First-principles data

## La2NiO4 (space group Fmmm)
MACE-MPA-0 (machine-learned potential) results
volume of the conventional unit cell (Z = 4): 380.2 Å³

## body-centered cubic Ag
DFT (PBE) results
unit cell volume (2 atoms): 36.00 Å³
volume per atom: 18.00 Å³

## Pu2Ir3Ga (space group R-3m)
r2SCAN meta-GGA results
unit cell volume (hexagonal axes): 323.5 Å³
number of atoms in the cell: 18

## CaSn(H2PO2)6 (space group R-3)
r2SCAN+rVV10 results
cell volume (hexagonal axes): 1142 Å³
number of formula units Z: 3

## AlGa$_3$N$_3$Sb (space group Cm, No. 8)
DFT (PBEsol) results
cell volume V: 267.0 Å³
number of formula units Z: 2
volume per atom: 16.69 Å³

## Se$_4$Sr$_5$Te (space group Immm, No. 71)
r2SCAN meta-GGA results
volume of the conventional unit cell: 644.7 Å³
number of formula units Z: 2

## K$_2$La$_6$Te$_7$ (space group Fm$\bar{3}$m, No. 225)
r2SCAN+rVV10 results
volume of the conventional unit cell: 2182 Å³
number of atoms in the cell: 60
volume per atom: 36.36 Å³

## Cl$_4$MnRb$_2$ (space group I4/mmm, No. 139)
r2SCAN+U results
cell volume V (14 atoms): 415.8 Å³
volume per atom: 29.70 Å³

## FeNaO$_2$ (space group I$\bar{4}$2d, No. 122)
r2SCAN+U+rVV10 results
volume of the conventional unit cell: 212.0 Å³
number of formula units Z: 4

## Ge$_4$HfTi$_4$Zr$_3$ (space group Amm2, No. 38)
PET-OMat-S (machine-learned potential) results
unit cell volume: 433.1 Å³
number of formula units Z: 2

## In3Al2P5 (space group I-4m2)
rev-vdW-DF2 results
volume of the unit cell: 474.5 Å³
number of formula units Z: 2

## CdPt5P (space group P4/mmm)
r2SCAN meta-GGA results
cell volume: 109.9 Å³
number of atoms in the cell: 7